Calculated properties

At the SevenNet-0 (machine-learned potential) level, hexagonal YAu₃B₂ (No. 191) shows a cell volume V (Z = 1) of 97.01 Å³.

According to DFT-PBEsol, tetragonal V₄WIn₃ (No. 123) has a cell volume V (Z = 1) of 129.6 Å³ and a volume per atom of 16.20 Å³.

According to optPBE-vdW, trigonal HfVMo₂N₄ (No. 156) has a cell volume V of 82.52 Å³ and a number of atoms in the cell of 8.

According to PET-MAD-S 1.6 (machine-learned potential), cubic TaNbW₂ (No. 225) has a cell volume V of 270.6 Å³ and a number of formula units Z of 4.

According to DFT-r2SCAN, hexagonal Na₃Li₈Ti₁₉WB₄₈ (No. 191) has a cell volume V (79 atoms) of 806.6 Å³ and a volume per atom of 10.21 Å³.

According to DFT-r2SCAN, Ag8Al7NbO16 (P-3m1) has a cell volume V (Z = 1) of 369.3 Å³.

According to vdW-DF2, Ag4Au4Sn (Imm2) has a cell volume V of 384.9 Å³ and a number of formula units Z of 2.

At the PBE+D3 level, tellurium-I shows a cell volume V of 101.5 Å³, a number of atoms in the cell of 3 and a volume per atom of 33.84 Å³.

According to MACE-MPA-0+D3(BJ) (machine-learned potential), monoclinic Rb₄AuI₂Cl (No. 10) has a cell volume V of 338.4 Å³ and a number of atoms in the cell of 8.

According to r²SCAN+D4, rhombohedral Li₂MgZnN₂ (No. 160) has a cell volume V (hexagonal axes) of 175.9 Å³ and a number of formula units Z of 3.

At the PET-OMat-S (machine-learned potential) level, rhombohedral CaZnBr₂ (No. 166) shows a cell volume V (hexagonal axes, 12 atoms) of 485.6 Å³.

At the DFT-r2SCAN level, hexagonal CoRu₃ (No. 187) shows a cell volume V of 51.76 Å³, a number of formula units Z of 1 and a volume per atom of 12.94 Å³.

According to MS-B86bl, trigonal BaMg₂SbBi (No. 156) has a cell volume V (Z = 1) of 170.0 Å³.

According to PET-OMAD-S+D3(BJ) (machine-learned potential), orthorhombic KNa₂SbS₂Se₂ (No. 42) has a cell volume V of 768.1 Å³ and a number of formula units Z of 4.

According to DFT-PBE, monoclinic Pt₄GeSi₃ (No. 6) has a cell volume V of 126.5 Å³ and a number of formula units Z of 1.

According to DFT-PBE, monoclinic Tb₃Co₄In₇ (No. 12) has a cell volume V of 579.6 Å³ and a number of formula units Z of 2.